monoclinic PdSiSeS<sub>2</sub> (C2/m) (at 300 K) was studied in r²SCAN+rVV10, where its median speed of heat-carrying phonons along the lowest-κ direction equals 1.1 km s⁻¹ and its median relaxation time τ of the heat carriers in the most thermally resistive direction equals 33 ps.